First-principles data

Ti$_4$InGeN$_2$ [P$\bar{6}$m2] | DFT-PBEsol | cell volume V (8 atoms): 105.9 Å³ | volume per atom: 13.24 Å³
chalcopyrite CuGaSe$_2$ [I$\bar{4}$2d] | PET-OMat-S+D3(BJ) (machine-learned potential) | cell volume (Z = 4): 347.4 Å³